Computed values

* trigonal MgZn7O8 in #156, (21-30) face, top layer ZnO (out of MgZnO2), then a half layer of Zn2O2, a half layer of Zn2O2, a half layer of Zn2O2 and MgZnO2, from the bulk band edges: HSE06 surface electron affinity 4.23 eV
* monoclinic RbSm(CO3)2 in #15, (110) face, top layer O, then Rb, from the bulk band edges: r2SCAN (remark: 4f levels left out) surface electron affinity 1.90 eV
* orthorhombic LaRhS3 in #62, (100) face, top layer a half layer of S, then La, from the bulk band edges: r2SCAN surface electron affinity 4.63 eV
* Cs2NaC6N9 in P63/m, (21-30) surface, ending in half a plane of N over C, CN (out of CN2), N, NaN0.5 (out of NaN), N, C, CN (out of CN2), Cs, 1.5 N (out of 2 N) and C, from the bulk band edges: r2SCAN surface electron affinity 1.64 eV
* wolframite-type MnMoO4 in P2/c, (110) surface, ending in 2 O over MnMo, from the bulk band edges: r2SCAN+U surface electron affinity 5.12 eV
* monoclinic NaNd2IrO6 in #14, (001) face, top layer NdO, then NdO, from the bulk band edges: HSE06 (remark: 4f levels left out) surface electron affinity 2.68 eV
* orthorhombic Ti3Sn7O20 in #65, (100) face, top layer 5 O, then Ti3Sn7O10, from the bulk band edges: HSE06 surface electron affinity 5.14 eV
* orthorhombic BiO2 in #52, (010) face, top layer a half layer of Bi, then O, from the bulk band edges: HSE06 surface electron affinity 3.98 eV
* α-AgVO3 in #15, (001) face, 7.9 Å thick film: HISS surface electron affinity 4.43 eV
* Sr2RhO3 in Immm, (101) surface, ending in Sr over O, from the bulk band edges: r2SCAN surface electron affinity 1.79 eV
* cubic Sr2RuH6 in #225, (110) face, 5.3 Å thick film: HISS surface electron affinity 1.45 eV
* monoclinic Cd2Hg2ZnS5 in #8, (010) face, 4.1 Å thick film: HSE12s surface electron affinity 3.71 eV
* cubic LaCu7O12 in #204, (211) face, top layer O, then LaCu3, from the bulk band edges: r2SCAN surface electron affinity 4.44 eV
* monoclinic Na2Pd(NO3)4 in #14, (010) face, top layer a half layer of O, then N, 2 O, a half layer of O, O, N, Na, O, Pd, O, Na, N, O, 2 O, 2 O, N, N, 2 O, 2 O and O, from the bulk band edges: r2SCAN surface electron affinity 5.24 eV
* orthorhombic Sr2PdO3 in #71, (101) face, top layer Sr, then O, from the bulk band edges: HSE06 surface electron affinity 0.99 eV
* orthorhombic (H3O)CdCl3 in #62, (001) face, top layer H, then O, from the bulk band edges: r2SCAN+rVV10 surface electron affinity 2.64 eV
* luzonite Ga3AlAs4 in P-43m, (110) surface, ending in GaAlAs2 over Ga2As2, from the bulk band edges: r2SCAN surface electron affinity 3.94 eV
* chalcopyrite MgSiP2, (110) face, top layer P, then MgSi, from the bulk band edges: HSE06 surface electron affinity 3.90 eV
* W3Mo2S10, neutral sulfur vacancy (V_S) (site 4 of 5) in a sheet, periodic cell with 30 atoms: r2SCAN electron affinity 4.79 eV
* monoclinic SrIrO4 in #15, (001) face, 10.2 Å thick film: MGGAC surface electron affinity 5.46 eV
* double perovskite Ba2MnMoO6 in Fm-3m, (100) surface, ending in MnMoO4 over O, from the bulk band edges: r2SCAN+U surface electron affinity 4.00 eV
* monoclinic Sr2V3O8 in #12, (110) face, top layer O, then O and SrV, from the bulk band edges: r2SCAN+U surface electron affinity 3.28 eV
* monoclinic GaVO4 in #12, (001) face, top layer 2 O, then GaO, from the bulk band edges: HSE06 surface electron affinity 4.38 eV
* Tl2Te3 in C2/c, (10-1) surface, ending in Te over Tl, from the bulk band edges: r2SCAN+rVV10 surface electron affinity 4.05 eV